First-principles data

Crystal, Space group, Functional, Distance to the convex hull [meV atom⁻¹], Cohesive energy of the solid [eV/atom], D(E_F) [per eV per atom], Sommerfeld constant without mass enhancement [mJ/(mol K²)], Calculated density [g/cm³]
Ba3Pd4As4, C2/m, r²SCAN, 14, 4.05, 0.48, 12.4, 7.26